Simulation summary

r2SCAN meta-GGA predicts that a neutral Se vacancy defect in Ag$_3$NSeO$_3$ (R3c) (Se-rich) has a change in net magnetic moment of 0.0 μ_B.

r2SCAN+rVV10 gives the neutral C vacancy (VC) in monoclinic C17H15CdNO6 (C2/c, No. 15) (Wyckoff position 8f (0.12, 0.21, 0.29), in the C-rich limit) a change in net magnetic moment of 0.0 μ_B.

r2SCAN+U predicts that a neutral F vacancy in BaMnF4 (Cmc21) (site 4a at 0 0.46 0.39, F-rich) has a change in net magnetic moment of 1 μ_B.

r2SCAN+U gives a neutral F vacancy defect in Ni$_3$Sb$_4$O$_6$F$_6$ (I-43m) (F-rich) a change in net magnetic moment of 1 μ_B.

r2SCAN+rVV10 gives a neutral Te vacancy in SnTe (Pnma) (Te-rich) a change in net magnetic moment of 0.0 μ_B.

r2SCAN+rVV10 predicts that a neutral Se vacancy in Ge8Te7Se (R3m) (Se-rich) has a change in net magnetic moment of 0.0 μ_B.

r2SCAN meta-GGA gives a neutral Sn vacancy defect in ordered Sn$_{0.75}$Ge$_{0.25}$O$_2$ (Immm) (lattice site 2a (0 0 0), μ_Sn at the Sn-rich limit) a change in net magnetic moment of 0.0 μ_B.

r2SCAN+U predicts that a neutral O vacancy defect in CaV$_4$O$_9$ (calcium vanadium oxide) (P4/n) (Wyckoff position 8g (0.0, 0.32, 0.56), O-rich limit) has a change in net magnetic moment of 2 μ_B.

r2SCAN+U predicts that a neutral V vacancy in Ca2V3O8 (C2/m) (site 4h at 0 0.27 0.5, V-rich) has a change in net magnetic moment of -5 μ_B.